Calculated properties

r2SCAN meta-GGA gives monoclinic Al2Ba2Ge2P (C2/m, #12) an electrons per atom (filled shells, Ba 5p) of 6.0, a band centre from the Fermi level (filled shells, Ba 5p) of -13.40 eV, an electrons per atom (filled shells, Al 3p) of 2.0, an electrons per atom (filled shells, Ge 4s) of 1.5, a band centre from the Fermi level (filled shells, Ge 4s) of -7.67 eV and an electrons per atom (filled shells, Ge 4p) of 3.5.
r2SCAN meta-GGA predicts that orthorhombic TiCu2 intermetallic (Cmcm, #63) has an elastic constant (C11) of 239 GPa, an elastic constant (C12) of 128 GPa, an elastic constant (C13) of 81.8 GPa, an elastic constant (C22) of 258 GPa, an elastic constant (C23) of 88.4 GPa and an elastic constant (C33) of 268 GPa.